formula	space group	case	method	remark	result	experiment
Pt-substituted Cu7In3 (8 of 28 Cu sites)	-	-	r²SCAN	it fails the test of stability	volume change on formation from the elements -8.74 %; formation energy (E_form) -0.237 eV/atom; energy above the convex hull of competing phases 0.068 eV/atom	-
Sr3Au3Zn2	No. 63	-	r²SCAN	-	convex hull distance ΔE_hull 15 meV atom⁻¹; cohesive energy 2.98 eV per atom; N(EF) 0.54 per eV per atom; bare electronic specific heat coefficient γ 10.24 mJ/(mol K²); ρ 8.07 g/cc; SOC-corrected formation energy -0.661 eV per atom	-
Zr3VGa2C2	No. 164	-	PBEsol+DMFT	-	γel 10.552 mJ/(mol K²)	-
Nb3Ge	Pm-3m	-	PBEsol+DMFT	-	γel 9.128 mJ/(mol K²)	Nb3Ge (amorphous): Sommerfeld coefficient = 4 ×10⁻⁴ k_B/K per atom (low-temperature specific heat)
FeCo3	No. 59	under an applied pressure of 7.5 GPa	PBEsol+DMFT	-	γel 42.20 mJ/(mol K²)	-
Na2PaHfSe4	No. 10	-	r²SCAN	-	convex hull distance ΔE_hull 70 meV atom⁻¹; cohesive energy 4.60 eV per atom; N(EF) 0.40 per eV per atom; bare electronic specific heat coefficient γ 7.52 mJ/(mol K²); ρ 6.68 g/cc; SOC-corrected formation energy -1.467 eV per atom	-
BaRhIrGe2	I-4m2	-	r²SCAN	-	convex hull distance ΔE_hull 0.0 meV atom⁻¹; cohesive energy 5.24 eV per atom; N(EF) 0.21 per eV per atom; bare electronic specific heat coefficient γ 2.50 mJ/(mol K²); ρ 8.97 g/cc; SOC-corrected formation energy -0.756 eV per atom	-
Sc4CuAgGa2	No. 166	-	r²SCAN	-	convex hull distance ΔE_hull 10 meV atom⁻¹; cohesive energy 4.06 eV per atom; N(EF) 0.53 per eV per atom; bare electronic specific heat coefficient γ 9.92 mJ/(mol K²); ρ 5.46 g/cc	-